[HSE06+BSE] PTlF6 (space group R-3, no. 148): lowest direct exciton binding energy = 2.415 eV, optical gap (lowest bright exciton) = 5.532 eV, refractive index at λ = 589 nm from the Bethe–Salpeter equation = 1.516
[G0W0+BSE] ClF5 (space group Cmc21, no. 36): lowest direct exciton binding energy = 3.624 eV, optical gap (lowest bright exciton) = 4.237 eV, refractive index at λ = 589 nm from the Bethe–Salpeter equation = 1.531